DFT results

| Compound | Space group | System | Method | Result |
|---|---|---|---|---|
| Ba$_4$Ga$_{12}$Ge$_4$P$_6$Zn | I$\bar{4}$3m, #217 | temperature: 300 | Boltzmann equation in r²SCAN | mean ratio of phonon line width to phonon frequency at 300 K (DFT-BTE, r2SCAN) 1.56 % |
| MgHg3S4 | P-43m | - | Boltzmann equation in r²SCAN+rVV10 | mean ratio of phonon line width to phonon frequency at 300 K (DFT-BTE, r2SCAN) 8.30 % |
| GeHLa | Pnma, #62 | temperature: 300 | Boltzmann equation in r²SCAN | mean ratio of phonon line width to phonon frequency at 300 K (DFT-BTE, r2SCAN) 1.09 %; off-diagonal share of the lattice thermal conductivity at 300 K from r2SCAN Boltzmann transport 1.04 % |